Calculated properties

| Compound | Symmetry | Theory | Remark | Result |
|---|---|---|---|---|
| Al₅N₂As₃ | Imm2 | MACE-MPA-0 (machine-learned potential) | doubtful: it relaxed to a cell whose proportions differ from the given one's by over 8% | cell volume V 340.4 Å³; number of formula units Z 2; volume per atom 17.02 Å³ |
| MgNi5As4 | C2/m | r2SCAN+rVV10 | - | cell volume V 278.8 Å³; number of formula units Z 2 |
| Hg₃AsSe₄I | P6₃mc | MACE-MPA-0+D3(BJ) (machine-learned potential) | - | cell volume V 526.8 Å³; number of formula units Z 2 |
| FeNi₅Ir₆ | Immm | r²SCAN | - | cell volume V (24 atoms) 301.9 Å³ |
| LiSc | P4/nmm | GGA-PBEsol | - | cell volume V 175.9 Å³; number of formula units Z 4; volume per atom 21.99 Å³ |
| Rb₂CuCrS₄ | Fddd | r2SCAN+rVV10 | - | cell volume V (Z = 8) 1636 Å³ |
| AgCo2NiF8 | Cmmm | r²SCAN | not the ground state | cell volume V (24 atoms) 293.0 Å³ |
| CaZrSi₂O₇ | C2 | rigid-ion Morse (force field) | - | cell volume V (22 atoms) 277.1 Å³; volume per atom 12.60 Å³ |
| Sc₂Ni₂Sn | Immm | r²SCAN | - | cell volume V 171.1 Å³; number of formula units Z 2 |
| HgZn3S4 | P3m1 | GGA-PBE | - | cell volume V (8 atoms) 174.0 Å³; volume per atom 21.75 Å³ |
| Cu₂ZnI₄ | I4̄2m | r²SCAN | - | cell volume V (Z = 2) 439.2 Å³; volume per atom 31.37 Å³ |
| LaLuNb2S8 | I-4 | optB88-vdW | - | cell volume V 565.3 Å³; number of formula units Z 2 |
| orthorhombic Sb₂S₃ | - | r2SCAN+rVV10 | - | cell volume V (20 atoms) 494.2 Å³ |
| ordered Zr₀.₅Ti₀.₅O₂ | Pc | GGA-PBEsol | - | cell volume V (12 atoms) 129.7 Å³; volume per atom 10.80 Å³ |
| Mg₃ZnSTeSe₂ | Amm2 | vdW-DF2 | - | cell volume V 449.7 Å³; number of formula units Z 2 |
| HfNb₃C₄ | Pm3̄m | GGA-PBE | - | cell volume V (8 atoms) 92.36 Å³; volume per atom 11.55 Å³ |